Calculated properties

O3-NaCoO2 [R-3m]
functional: HSE06+BSE
energy of the lowest optically active exciton: 3.681 eV